First-principles data

| compound | space group | functional | remark | total magnetic moment per formula unit [μB] |
|---|---|---|---|---|
| Au2U | P6/mmm, no. 191 | r2SCAN | not the ground state; doubtful: it relaxed to a cell whose proportions differ from the given one's by over 8% | 2.42 |
| Cr2NiO6Sn | R3, no. 146 | PBEsol | another spin order may be lower | 4.0 |
| LaO4Ta | C2/c, no. 15 | HSEsol | - | 0.00 |
| Ag2BaSnTe4 | I-42m, no. 121 | r²SCAN+rVV10 | - | 0.00 |
| Ba2OsP2 | I4/mmm, no. 139 | LDA | - | 0.23 |
| Be2Ir | I4/mmm, no. 139 | PBE | - | 0.00 |
| AlFe2W | Fm-3m, no. 225 | r2SCAN | - | 0.00 |
| Ba2ScOsO6 | Cmcm | r2SCAN | - | 0.00 |
| GdISi | P-3m1, no. 164 | r²SCAN+rVV10 | - | 0.00 |
| Al12Ba6O25 | C2, no. 5 | r2SCAN | - | 0.00 |
| Fe2OsP4Ru | Pm, no. 6 | r2SCAN | doubtful | 0.31 |
| Li7AuN2 | Cmmm | r2SCAN | - | 0.00 |
| LiLuN4Si2 | P2_1, no. 4 | r2SCAN | - | 0.00 |
| EuRbSe2 | R-3m, no. 166 | PBEsol+SOC | another spin order may be lower | 5.99 |
| CsFeK2O4 | I-42m, no. 121 | r²SCAN+U | the magnetic order is undecided | 0.00 |
| Ge2Mo3 | P6_3/mmc, no. 194 | r2SCAN | - | 0.00 |
| L21 Co2SnTi | - | optB86b-vdW | - | 2.0 |
| S6Ti2V | P-1, no. 2 | r²SCAN+rVV10 | - | 1.00 |
| kosmochlor (CrNaO6Si2) | - | r²SCAN+U | - | 3.0 |
| K4O4Sn | P-1, no. 2 | PBE | - | 0.00 |
| Ba2InO6Os | Fm-3m, no. 225 | HSEsol | not the ground state | 3.0 |
| Cd2O3Sr | R3m, no. 160 | r2SCAN | - | 0.00 |
| Nb2Se9 | P-1, no. 2 | r²SCAN+rVV10 | - | 0.00 |
| Cl3InK | R-3, no. 148 | r²SCAN+rVV10 | - | 0.00 |